Calculated properties

r²SCAN predicts that BiSnAg6 (space group P4/mmm) has a unit cell volume of 157.0 Å³ and a number of formula units Z of 1.

GGA-PBEsol gives AuCs2SbI6 (space group P4/mmm) a conventional cell volume of 411.9 Å³, a number of formula units Z of 1 and a volume per atom of 41.19 Å³.

rigid-ion Morse (force field) predicts that high-temperature clinoenstatite (magnesium metasilicate) has a unit cell volume (40 atoms) of 441.6 Å³ and a volume per atom of 11.04 Å³.

GGA-PBEsol predicts that CaBC (space group P-6m2) has a cell volume of 30.36 Å³ and a number of formula units Z of 1.

DFT-LDA predicts that MgBeSe2 (space group P-4m2) has a volume of the unit cell of 82.70 Å³ and a number of atoms in the cell of 4.

GGA-PBEsol gives Ag7Cu2 (space group P-31m) a unit cell volume of 140.2 Å³ and a number of atoms in the cell of 9.

r²SCAN gives Ba2Ru2Ga5 (space group P4/mmm) a volume of the conventional unit cell of 235.1 Å³ and a number of atoms in the cell of 9.

r²SCAN gives Co2HfB2 (space group I4/mmm) a volume of the conventional unit cell (Z = 2) of 100.0 Å³.

GGA-PBEsol gives Ga3K (space group Fm-3m) a conventional cell volume (16 atoms) of 342.6 Å³.

r²SCAN gives ZnCuRh2 (space group P4/mmm) a conventional cell volume (Z = 1) of 52.12 Å³.

r²SCAN+rVV10 predicts that PtCa2Ge3 (space group P6/mmm) has a conventional cell volume of 258.4 Å³ and a number of atoms in the cell of 12.

r²SCAN predicts that LiCo2Al (space group I4/mmm) has a cell volume V of 93.60 Å³ and a number of formula units Z of 2.

r²SCAN+rVV10 predicts that Co2NiAl5 (space group I4mm) has a conventional cell volume of 196.7 Å³, a number of atoms in the cell of 16 and a volume per atom of 12.29 Å³.

HISS predicts that Zr5C2N3 (space group P-6m2) has a unit cell volume of 125.8 Å³, a number of formula units Z of 1 and a volume per atom of 12.58 Å³.

HSE predicts that NaZnP (space group P63/mmc) has a unit cell volume (6 atoms) of 121.8 Å³.

r²SCAN gives GaY (space group Cmcm) a volume of the conventional unit cell (Z = 4) of 191.2 Å³.

GFN1-xTB (tight binding) predicts that GaIn4NAs4 (space group Imm2) has a unit cell volume of 479.8 Å³ and a number of atoms in the cell of 20.

MACE-MPA-0 (machine-learned potential) predicts that zincospiroffite (Zn2Te3O8) has a volume of the conventional unit cell of 805.1 Å³, a number of formula units Z of 4 and a volume per atom of 15.48 Å³.

GGA-PBE gives ruthenium (space group Fm-3m) a cell volume of 55.26 Å³ and a number of atoms in the cell of 4.

GGA-PBE gives NiAs-type PtBi a unit cell volume (Z = 2) of 94.34 Å³ and a volume per atom of 23.58 Å³.

r²SCAN predicts that MoTi2Te4 (space group C2/m) has a unit-cell volume of 348.3 Å³ and a number of atoms in the cell of 14.

GGA-PBEsol gives Co2LiSi (space group Fm-3m) a unit-cell volume of 157.6 Å³, a number of atoms in the cell of 16 and a volume per atom of 9.847 Å³.

rVV10 gives Nb2WSe6 (space group C2/m) a unit cell volume of 406.9 Å³ and a number of formula units Z of 2.

GGA-PBEsol gives CsClF6 (space group R-3m) (remark: doubtful: two programs disagree under PBEsol) a conventional cell volume (hexagonal axes, 24 atoms) of 439.7 Å³.